1. Gd4B3C4 (space group P2/m): r2SCAN meta-GGA largest sphere-integrated spin magnetisation 6.96 Bohr magnetons
2. LiMnBr3 (space group P21/m): r2SCAN+U+rVV10 largest sphere-integrated spin magnetisation 4.49 Bohr magnetons